rutile RhO₂ by DFT (r2SCAN) -> Curie Weiss temperature 120 K
ordered K₀.₅Na₀.₅FeCl₄ (space group C2/m, #12) by r2SCAN+U+rVV10 -> Curie Weiss temperature -6.5 K
Mn₂CaSb₂ (space group P3̄m1, #164) by DFT (r2SCAN) -> Curie Weiss temperature -1320 K
FeH₁₀P₄O₁₆ (space group P1̄, #2) by r2SCAN+U+rVV10 -> Curie Weiss temperature -2.6 K
C₂₄H₁₆HgMn₂N₄S₆Sb₂ (space group P1̄, #2) by r2SCAN+rVV10 -> Curie Weiss temperature -85 K
MoF₅ (space group C2/c, #15) by r2SCAN+U+rVV10 -> Curie Weiss temperature 5.2 K
CoLa₆Te₂ (space group P6̄2m, #189) by DFT (r2SCAN) -> Curie Weiss temperature -7.5 K
CrInTeO₆ (space group P3̄1c, #163) by r2SCAN+U -> Curie Weiss temperature -33 K